Simulation summary

crystal  space group  theory  result
MgYAlSi2  P3m1, no. 156  r2SCAN+SOC  unit cell volume 106.5 Å³; number of atoms in the cell 5
SrFCl  F-43m, no. 216  LDA  unit-cell volume 255.6 Å³; number of atoms in the cell 12
K2HSeI  P21/m, no. 11  PBEsol  cell volume V (10 atoms) 319.6 Å³
AgAuS  P21/m  r2SCAN+rVV10  cell volume V (6 atoms) 131.3 Å³; volume per atom 21.88 Å³
Al2SnI6  R3, no. 146  r2SCAN+D3(BJ)  unit cell volume (hexagonal axes, Z = 3) 1107 Å³
Cu3Zn2O5  P2/m, no. 10  r2SCAN  cell volume V (Z = 8) 892.8 Å³
La2FeCoO6  R-3  PBEsol  conventional cell volume (hexagonal axes) 334.9 Å³; number of atoms in the cell 30
Ti3S2Se3Te  P3m1  r2SCAN+rVV10  unit cell volume (9 atoms) 197.5 Å³
ScPtGa  Pnma, no. 62  r2SCAN  conventional cell volume (Z = 4) 207.1 Å³; volume per atom 17.26 Å³
NaAlSe2  I-42d  HSE06  unit cell volume (16 atoms) 423.2 Å³
MgPtNiAl  F-43m, no. 216  r2SCAN  unit-cell volume 219.9 Å³; number of formula units Z 4
PtNiSi2  Pmc21  r2SCAN  cell volume V 107.7 Å³; number of formula units Z 2; volume per atom 13.46 Å³
Na3H2F  P-3m1, no. 164  mBEEF  unit-cell volume 79.08 Å³; number of formula units Z 1; volume per atom 13.18 Å³
Ag3AuIn5Sn3  Cm  r2SCAN  cell volume V (Z = 2) 586.2 Å³
Ba3Bi2O6  I4/mmm, no. 139  r2SCAN  unit cell volume (22 atoms) 425.3 Å³
L10 PtPd  -  AM05  cell volume (Z = 1) 29.26 Å³
YMg2Au8  C2/m, no. 12  r2SCAN  unit-cell volume (22 atoms) 401.5 Å³
NiInSn  I4/mmm, no. 139  r2SCAN  unit cell volume (Z = 4) 232.7 Å³
NaIF2  P63/mmc, no. 194  HSE06  unit-cell volume 170.9 Å³; number of atoms in the cell 8
Rb2P3  Fmmm, no. 69  r2SCAN+rVV10  unit-cell volume 1247 Å³; number of formula units Z 8
LiNiFe4O8  C2/m, no. 12  r2SCAN+U  unit-cell volume 284.5 Å³; number of atoms in the cell 28
Cu5Zn4Ga  R-3m, no. 166  r2SCAN  unit cell volume (hexagonal axes, 30 atoms) 376.5 Å³
Sr2FeO3Br  P4/nmm, no. 129  r2SCAN+U+rVV10  unit cell volume (14 atoms) 233.9 Å³; volume per atom 16.71 Å³
CsCl2F  P4/mmm, no. 123  r2SCAN+rVV10  unit-cell volume 118.0 Å³; number of atoms in the cell 4